First-principles data

According to r²SCAN, tetragonal GaRuSbO$_6$ (space group P4$_2$nm) has a phonon free energy at 50 K of 76 meV atom⁻¹, a phonon free energy at 100 K of 75 meV atom⁻¹, a phonon free energy at 200 K of 69 meV atom⁻¹, a phonon free energy at 298 K of 56 meV atom⁻¹, a phonon free energy at 600 K of -18 meV atom⁻¹ and a phonon free energy at 1000 K of -170 meV atom⁻¹. According to r²SCAN, monoclinic BaSe$_2$O$_5$ (barium diselenite) (space group P2$_1$/c) has a phonon free energy at 50 K of 59 meV atom⁻¹, a phonon free energy at 100 K of 56 meV atom⁻¹, a phonon free energy at 200 K of 41 meV atom⁻¹, a phonon free energy at 298 K of 18 meV atom⁻¹, a phonon free energy at 600 K of -90 meV atom⁻¹ and a phonon free energy at 1000 K of -288 meV atom⁻¹.